First-principles data

| Crystal | Symmetry | Functional | Remark | Pugh's ratio B/G | Longitudinal acoustic velocity [km/s] | Sound velocity v_T (shear mode) [km/s] | Average sound velocity [km/s] | Debye temperature T_D [K] | Minimum phonon thermal conductivity [W/(m K)] |
|---|---|---|---|---|---|---|---|---|---|
| AlZn₂Au₄Y | R-3m, #166 | DFT (r2SCAN) | metallic, and in good metals electrons carry most of the heat | 3.39 | 3.57 | 1.64 | 1.85 | 210 | 0.55 |
| RhBa₂C₂ | P-3m1, #164 | DFT (r2SCAN) | metallic, and in good metals electrons carry most of the heat | 4.44 | 3.76 | 1.57 | 1.77 | 184 | 0.47 |